Fe5Co3 [Im-3m] | DFT-r2SCAN | Cv (T = 50 K) 17.6 J/(mol K) | Cv (T = 100 K) 84.8 J/(mol K) | Cv (T = 200 K) 156.8 J/(mol K) | Cv (T = 298 K) 178.4 J/(mol K) | Cv (T = 600 K) 194.4 J/(mol K) | Cv (T = 1000 K) 197.6 J/(mol K)
rhombohedral InS [R3m] | r2SCAN+rVV10 | Cv (T = 50 K) 16.2 J/(mol K) | Cv (T = 100 K) 29.2 J/(mol K) | Cv (T = 200 K) 42.0 J/(mol K) | Cv (T = 298 K) 46.0 J/(mol K) | Cv (T = 600 K) 48.8 J/(mol K) | Cv (T = 1000 K) 49.6 J/(mol K) [measured: InS (Pnnm): heat capacity 11.502 cal/(mol K) (298 K)]
monoclinic MnBa2O3 [C2/c] | r2SCAN+U | Cv (T = 50 K) 38.4 J/(mol K) | Cv (T = 100 K) 79.8 J/(mol K) | Cv (T = 200 K) 118.2 J/(mol K) | Cv (T = 298 K) 133.2 J/(mol K) | Cv (T = 600 K) 145.2 J/(mol K) | Cv (T = 1000 K) 148.2 J/(mol K)
Ti5Ge3 [P63/mcm] | DFT-r2SCAN | Cv (T = 50 K) 28.8 J/(mol K) | Cv (T = 100 K) 97.6 J/(mol K) | Cv (T = 200 K) 161.6 J/(mol K) | Cv (T = 298 K) 180.8 J/(mol K) | Cv (T = 600 K) 194.4 J/(mol K) | Cv (T = 1000 K) 197.6 J/(mol K)
orthorhombic Nb2B3 [Cmcm] | DFT-r2SCAN | Cv (T = 50 K) 5.0 J/(mol K) | Cv (T = 100 K) 25.5 J/(mol K) | Cv (T = 200 K) 61.0 J/(mol K) | Cv (T = 298 K) 84.5 J/(mol K) | Cv (T = 600 K) 111.5 J/(mol K) | Cv (T = 1000 K) 119.5 J/(mol K)
Ca3SbN [Pm-3m] | DFT-r2SCAN | Cv (T = 50 K) 31.0 J/(mol K) | Cv (T = 100 K) 69.0 J/(mol K) | Cv (T = 200 K) 102.0 J/(mol K) | Cv (T = 298 K) 113.0 J/(mol K) | Cv (T = 600 K) 121.5 J/(mol K) | Cv (T = 1000 K) 123.5 J/(mol K)
NbSb2 [C2/m] | DFT-r2SCAN | Cv (T = 50 K) 21.9 J/(mol K) | Cv (T = 100 K) 50.1 J/(mol K) | Cv (T = 200 K) 66.9 J/(mol K) | Cv (T = 298 K) 71.1 J/(mol K) | Cv (T = 600 K) 73.8 J/(mol K) | Cv (T = 1000 K) 74.4 J/(mol K)
hexagonal Zn4KSbO7 [P6_3mc] | DFT-r2SCAN | Cv (T = 50 K) 53 J/(mol K) | Cv (T = 100 K) 126 J/(mol K) | Cv (T = 200 K) 211 J/(mol K) | Cv (T = 298 K) 256 J/(mol K) | Cv (T = 600 K) 303 J/(mol K) | Cv (T = 1000 K) 316 J/(mol K)
monoclinic CdAg2P2S6 [C2/c] | r2SCAN+rVV10 | Cv (T = 50 K) 79 J/(mol K) | Cv (T = 100 K) 144 J/(mol K) | Cv (T = 200 K) 211 J/(mol K) | Cv (T = 298 K) 239 J/(mol K) | Cv (T = 600 K) 264 J/(mol K) | Cv (T = 1000 K) 271 J/(mol K)
monoclinic HgCu2SiTe2Se2 [C2] | r2SCAN+rVV10 | Cv (T = 50 K) 82.4 J/(mol K) | Cv (T = 100 K) 139.2 J/(mol K) | Cv (T = 200 K) 177.6 J/(mol K) | Cv (T = 298 K) 188.8 J/(mol K) | Cv (T = 600 K) 196.8 J/(mol K) | Cv (T = 1000 K) 198.4 J/(mol K)
tetragonal Zn2HgMg2Se5 [I-4m2] | r2SCAN+rVV10 | Cv (T = 50 K) 88 J/(mol K) | Cv (T = 100 K) 162 J/(mol K) | Cv (T = 200 K) 219 J/(mol K) | Cv (T = 298 K) 234 J/(mol K) | Cv (T = 600 K) 246 J/(mol K) | Cv (T = 1000 K) 248 J/(mol K)
hexagonal CuYSi [P6_3/mmc] | DFT-r2SCAN | Cv (T = 50 K) 18.6 J/(mol K) | Cv (T = 100 K) 44.1 J/(mol K) | Cv (T = 200 K) 63.3 J/(mol K) | Cv (T = 298 K) 69.0 J/(mol K) | Cv (T = 600 K) 73.2 J/(mol K) | Cv (T = 1000 K) 74.4 J/(mol K)
CsOsF8 [P4/nmm] | DFT-r2SCAN | Cv (T = 50 K) 70 J/(mol K) | Cv (T = 100 K) 100 J/(mol K) | Cv (T = 200 K) 162 J/(mol K) | Cv (T = 298 K) 198 J/(mol K) | Cv (T = 600 K) 234 J/(mol K) | Cv (T = 1000 K) 244 J/(mol K)
Ba2InO3Cl [P4/nmm] | DFT-r2SCAN | Cv (T = 50 K) 49.0 J/(mol K) | Cv (T = 100 K) 98.7 J/(mol K) | Cv (T = 200 K) 140.0 J/(mol K) | Cv (T = 298 K) 155.4 J/(mol K) | Cv (T = 600 K) 169.4 J/(mol K) | Cv (T = 1000 K) 172.9 J/(mol K)
orthorhombic NiZrGe [Pnma] | DFT-r2SCAN | Cv (T = 50 K) 15.3 J/(mol K) | Cv (T = 100 K) 43.5 J/(mol K) | Cv (T = 200 K) 64.2 J/(mol K) | Cv (T = 298 K) 69.6 J/(mol K) | Cv (T = 600 K) 73.5 J/(mol K) | Cv (T = 1000 K) 74.4 J/(mol K)
hexagonal IrRuInBa3O9 [P6_3mc] | DFT-r2SCAN | Cv (T = 50 K) 76 J/(mol K) | Cv (T = 100 K) 166 J/(mol K) | Cv (T = 200 K) 264 J/(mol K) | Cv (T = 298 K) 309 J/(mol K) | Cv (T = 600 K) 354 J/(mol K) | Cv (T = 1000 K) 366 J/(mol K)
tetragonal Al2Au2Sr [P4/nmm] | DFT-r2SCAN | Cv (T = 50 K) 51.0 J/(mol K) | Cv (T = 100 K) 85.5 J/(mol K) | Cv (T = 200 K) 111.0 J/(mol K) | Cv (T = 298 K) 118.0 J/(mol K) | Cv (T = 600 K) 123.0 J/(mol K) | Cv (T = 1000 K) 124.0 J/(mol K)
BaCaO2 [Pnma] | DFT-r2SCAN | Cv (T = 50 K) 19.6 J/(mol K) | Cv (T = 100 K) 46.8 J/(mol K) | Cv (T = 200 K) 77.2 J/(mol K) | Cv (T = 298 K) 88.0 J/(mol K) | Cv (T = 600 K) 96.4 J/(mol K) | Cv (T = 1000 K) 98.4 J/(mol K)
Na3RuH7 [P42/mnm] | DFT-r2SCAN | Cv (T = 50 K) 36 J/(mol K) | Cv (T = 100 K) 75 J/(mol K) | Cv (T = 200 K) 116 J/(mol K) | Cv (T = 298 K) 146 J/(mol K) | Cv (T = 600 K) 205 J/(mol K) | Cv (T = 1000 K) 240 J/(mol K)
RbKZn2Sb2 [P-3m1] | r2SCAN+rVV10 | Cv (T = 50 K) 76.8 J/(mol K) | Cv (T = 100 K) 119.4 J/(mol K) | Cv (T = 200 K) 140.4 J/(mol K) | Cv (T = 298 K) 145.2 J/(mol K) | Cv (T = 600 K) 148.8 J/(mol K) | Cv (T = 1000 K) 149.4 J/(mol K)
hexagonal AlFeGd3S7 [P6_3] | DFT-r2SCAN | Cv (T = 50 K) 76 J/(mol K) | Cv (T = 100 K) 164 J/(mol K) | Cv (T = 200 K) 245 J/(mol K) | Cv (T = 298 K) 271 J/(mol K) | Cv (T = 600 K) 292 J/(mol K) | Cv (T = 1000 K) 296 J/(mol K)
tetragonal Ba(OH)Br·2H2O [P4/nmm] | r2SCAN+rVV10 | Cv (T = 50 K) 40 J/(mol K) | Cv (T = 100 K) 78 J/(mol K) | Cv (T = 200 K) 115 J/(mol K) | Cv (T = 298 K) 137 J/(mol K) | Cv (T = 600 K) 176 J/(mol K) | Cv (T = 1000 K) 203 J/(mol K)
CoMnSeO6 [C2/c] | r2SCAN+U | Cv (T = 50 K) 9.9 J/(mol K) | Cv (T = 100 K) 42.3 J/(mol K) | Cv (T = 200 K) 109.8 J/(mol K) | Cv (T = 298 K) 153.9 J/(mol K) | Cv (T = 600 K) 202.5 J/(mol K) | Cv (T = 1000 K) 216.0 J/(mol K)
inverse spinel SnZn2O4 [Imma] | DFT-r2SCAN | Cv (T = 50 K) 20.3 J/(mol K) | Cv (T = 100 K) 56.0 J/(mol K) | Cv (T = 200 K) 109.2 J/(mol K) | Cv (T = 298 K) 137.2 J/(mol K) | Cv (T = 600 K) 163.1 J/(mol K) | Cv (T = 1000 K) 170.1 J/(mol K)
Ba3Sc2S6 [I4/mmm] | r2SCAN+rVV10 | Cv (T = 50 K) 91 J/(mol K) | Cv (T = 100 K) 170 J/(mol K) | Cv (T = 200 K) 234 J/(mol K) | Cv (T = 298 K) 254 J/(mol K) | Cv (T = 600 K) 268 J/(mol K) | Cv (T = 1000 K) 273 J/(mol K)
tetragonal NpOCl4 [I4/m] | r2SCAN+rVV10 | Cv (T = 50 K) 53.4 J/(mol K) | Cv (T = 100 K) 91.8 J/(mol K) | Cv (T = 200 K) 124.8 J/(mol K) | Cv (T = 298 K) 136.8 J/(mol K) | Cv (T = 600 K) 145.8 J/(mol K) | Cv (T = 1000 K) 148.2 J/(mol K)
tetragonal RhMg2 [I4/mmm] | DFT-r2SCAN | Cv (T = 50 K) 14.1 J/(mol K) | Cv (T = 100 K) 38.1 J/(mol K) | Cv (T = 200 K) 61.2 J/(mol K) | Cv (T = 298 K) 68.1 J/(mol K) | Cv (T = 600 K) 73.2 J/(mol K) | Cv (T = 1000 K) 74.1 J/(mol K)
Mn3SnO8 [P63mc] | r2SCAN+U | Cv (T = 50 K) 16 J/(mol K) | Cv (T = 100 K) 56 J/(mol K) | Cv (T = 200 K) 149 J/(mol K) | Cv (T = 298 K) 209 J/(mol K) | Cv (T = 600 K) 271 J/(mol K) | Cv (T = 1000 K) 288 J/(mol K)
cubic Pd10Mg5Si16 [F-43m] | DFT-r2SCAN | Cv (T = 50 K) 136 J/(mol K) | Cv (T = 100 K) 375 J/(mol K) | Cv (T = 200 K) 608 J/(mol K) | Cv (T = 298 K) 688 J/(mol K) | Cv (T = 600 K) 750 J/(mol K) | Cv (T = 1000 K) 766 J/(mol K)
monoclinic SnAg2F7 [C2/c] | DFT-r2SCAN | Cv (T = 50 K) 60 J/(mol K) | Cv (T = 100 K) 121 J/(mol K) | Cv (T = 200 K) 189 J/(mol K) | Cv (T = 298 K) 217 J/(mol K) | Cv (T = 600 K) 240 J/(mol K) | Cv (T = 1000 K) 246 J/(mol K)
orthorhombic FeTb2C4 [Ibam] | DFT-r2SCAN | Cv (T = 50 K) 25.2 J/(mol K) | Cv (T = 100 K) 56.0 J/(mol K) | Cv (T = 200 K) 100.1 J/(mol K) | Cv (T = 298 K) 125.3 J/(mol K) | Cv (T = 600 K) 156.1 J/(mol K) | Cv (T = 1000 K) 166.6 J/(mol K)
hcp Ni [P6_3/mmc] | DFT-r2SCAN | Cv (T = 50 K) 4.1 J/(mol K) | Cv (T = 100 K) 13.7 J/(mol K) | Cv (T = 200 K) 21.1 J/(mol K) | Cv (T = 298 K) 23.1 J/(mol K) | Cv (T = 600 K) 24.5 J/(mol K) | Cv (T = 1000 K) 24.8 J/(mol K) [measured: Ni (Fm-3m): heat capacity 26.1 J/(mol K) (at STP)]